Simulation summary

- Cd<sub>2</sub>Zn<sub>3</sub>Se<sub>2</sub>Te<sub>3</sub> (No. 160): PET-MAD-S 1.6 (machine-learned potential) unit cell volume (hexagonal axes) 859.5 Å³, number of formula units Z 3, volume per atom 28.65 Å³
- C13H16S5 (P21): r2SCAN+rVV10 unit cell volume 718.1 Å³, number of formula units Z 2